Pb₂NbO₂(SeO₃)₂Cl (P2₁, monoclinic)
functional: r2SCAN meta-GGA
electron m* (∥ b): 0.56 m_0
electron effective mass me* at 7° from a: 37 m_0

Na₄HoSc₃Se₈ (R3̄m, rhombohedral)
functional: r2SCAN meta-GGA
me* (∥ ab): 0.69 m_0
me* along c: 1.3 m_0